Task: estimate the r²SCAN result for Ag2Cu2O5 (P42/m).
Answer: density 6.08 g/cm³, energy above competing phases 114 meV/atom, cohesive energy 3.42 eV/atom and states at Fermi level 0.35 per eV per atom

Q: What does r²SCAN give for elpasolite Cs2NaLaF6?
A: The shear modulus is 17.5 GPa and the Young's modulus is 45 GPa.

Q: What does r²SCAN give for LiIr3 (Imm2)?
A: The density is 17.83 g/cm³ and the states at Fermi level is 0.64 per eV per atom.

Task: estimate the r²SCAN result for the (010) facet of LaNiH4 (Cmcm) (ISPIN = 1).
Answer: work function 3.0 eV

Q: What does r²SCAN give for LiBeSi2P (P3m1) (remark: without LO-TO splitting)?
A: The top optical phonon is 580 cm⁻¹.

Q: What does r2SCAN+U+rVV10 give for Cs2MoCl6 (Fm-3m)?
A: The density is 3.60 g/cm³ and the energy above competing phases is -61 meV/atom.

Task: estimate the r2SCAN+rVV10 result for LaLuSb2 (R-3m).
Answer: density 7.44 g/cm³, energy above competing phases 12 meV/atom, cohesive energy 4.96 eV/atom and states at Fermi level 0.11 per eV per atom

Task: estimate the PET-OMat-S (machine-learned potential) result for TaTiAl2 (P4/mmm) (1 + 1 superlattice).
Answer: energy of formation -0.3 eV per atom

Experimentally, LiOH(H2O) (C2/m) has a density of 1.51 g/cm³ (293 K).
Q: What does r2SCAN+D4 give for LiOH·H2O (Cm)?
A: The density is 1.55 g/cm³.

Q: What does GGA-PBE give for SiB2O5 (I-4)?
A: The volume is 25 Å³ per atom.

Q: What does GGA-PBEsol give for Heusler ScCu2In (Fm-3m)?
A: The elastic constant C44 is 79.80 GPa, the Poisson's ratio (Hill average) is 0.299, the longitudinal speed of sound in a polycrystal is 4.879 km/s, the transverse speed of sound in a polycrystal is 2.613 km/s and the elastic Debye temperature is 346.3 K.

In the lab, GaSb (F-43m) shows an electron mobility of 4000 cm²/(V s) (cubic, 300 K) and a hole mobility of 680 cm²/(V s) (300 K, drift mobility, purest material).
Task: estimate the PBEsol on HSE06 bands + spin-orbit coupling result for GaSb.
Answer: electron mobility at 300 K (mean over directions) 36250 cm²/(V s) and hole mobility at 300 K (mean over directions) 922.6 cm²/(V s)